Calculations on IrMnNi2O8 (space group Cmmm) with r2SCAN+U yield a Fermi-level density of states of 0.33 per eV per atom. With r²SCAN, we obtain for AlMo2ScC2 (space group P6_3/mmc) a Fermi-level density of states of 0.51 per eV per atom. Calculations on Al3OsSc3Si2 (space group P-62m) with r²SCAN yield a Fermi-level density of states of 0.21 per eV per atom. Calculations on YReB4 (space group Pbam) with r²SCAN yield a Fermi-level density of states of 0.26 per eV per atom. Calculations on PtIrGe2 (space group Pmn2_1) with r²SCAN yield a Fermi-level density of states of 0.14 per eV per atom. Calculations on GeP4 (space group P2_1/c) with r²SCAN yield a Fermi-level density of states of 0.19 per eV per atom. With r²SCAN, we obtain for YNiHf2N4 (space group Cmcm) a Fermi-level density of states of 0.22 per eV per atom. Calculations on Mn4Ni5Si3 (space group Amm2) with r²SCAN yield a Fermi-level density of states of 0.48 per eV per atom. Calculations on NiIn6 (space group P4/mmm) with r²SCAN yield a Fermi-level density of states of 0.48 per eV per atom. With r²SCAN, we obtain for Pd9TaSc2 (space group P4/mmm) a Fermi-level density of states of 0.15 per eV per atom. With r²SCAN, we obtain for Cu2Si (space group Cmcm) a Fermi-level density of states of 0.16 per eV per atom. With r²SCAN, we obtain for Sc4Sr (space group I4/mmm) a Fermi-level density of states of 0.47 per eV per atom. Calculations on Ga7MgBa2 (space group P-4m2) with r²SCAN yield a Fermi-level density of states of 0.27 per eV per atom. Calculations on Pt3PdIr (space group P-1) with r²SCAN yield a Fermi-level density of states of 1.52 per eV per atom. Calculations on TaIrAl2 (space group P4/mmm) with r²SCAN yield a Fermi-level density of states of 0.23 per eV per atom. Calculations on RuBa2N3 (space group Cmce) with r²SCAN yield a Fermi-level density of states of 0.45 per eV per atom. With r²SCAN, we obtain for SnY2N (space group P6_3/mmc) a Fermi-level density of states of 0.29 per eV per atom. Calculations on Fe4NaSb12 skutterudite with r²SCAN yield a Fermi-level density of states of 0.35 per eV per atom. Calculations on TiPd6Sb (space group P4/mmm) with r²SCAN yield a Fermi-level density of states of 0.48 per eV per atom. Calculations on Cd4K3F12 (space group Im-3) with r²SCAN yield a Fermi-level density of states of 0.33 per eV per atom. With r2SCAN+U, we obtain for AmCo4O8 (space group C2/m) a Fermi-level density of states of 0.33 per eV per atom. With r²SCAN, we obtain for Pd5GaSi (space group P4/mmm) a Fermi-level density of states of 0.29 per eV per atom. Calculations on Au5AgNb4 (space group P4/mmm) with r²SCAN yield a Fermi-level density of states of 0.62 per eV per atom. With r²SCAN, we obtain for In2Ni4Ca (space group I4/mcm) a Fermi-level density of states of 0.70 per eV per atom.